AlSi2C2N (Cmc21) by derived from diffusion Monte Carlo on cohesion (with LDA's fixed nodes) and from the RPA on formation and cohesion (on r2SCAN's orbitals) => shortfall of the RPA's cohesive energy 0.30 eV per atom
Sr2Mo2O5N (Pmmm) by HSE06 hybrid DFT => calculated band gap 0.00 eV
MgBeZn2Te4 (P3m1) by PET-MAD-S 1.6 (machine-learned potential) (remark: without LO-TO splitting) => highest zone-center phonon frequency 457 cm⁻¹
Ca4In2Al (R-3m) by r2SCAN meta-GGA => elastic constant (C11) 62.0 GPa, elastic constant (C12) 23.4 GPa, elastic constant (C13) 10.8 GPa, elastic constant (C33) 64.6 GPa, elastic constant (C44) 20.8 GPa, elastic constant (C14) -7.3 GPa
La3YNi8 (R3m) by r2SCAN meta-GGA => states at the Fermi level per eV per atom of its element (La 5d) 0.35, states at the Fermi level per eV per atom of its element (La 4f) 0.051, states at the Fermi level per eV per atom of its element (Y 4d) 0.37, states at the Fermi level per eV per atom of its element (Ni 3d) 0.34
BaSm2FeS5 (I4/mcm) by r2SCAN meta-GGA (remark: 4f levels left out; 4f moments left out) => hydrostatic bulk modulus 69.0 GPa
Ti4Pt3 (R-3), Hf substituting for Ti (site 2 of 3), 1 in 16 by MACE-MPA-0 (machine-learned potential) => substitution energy -0.02 eV
Ni3Cu2 (R-3m) by r2SCAN meta-GGA (remark: metallic, and in good metals electrons carry most of the heat) => bulk over shear modulus 2.39, longitudinal sound speed 5.70 km/s, transverse sound speed 2.96 km/s, mean sound speed 3.31 km/s, Debye temperature 445 K, minimum lattice thermal conductivity 1.3 W/(m K)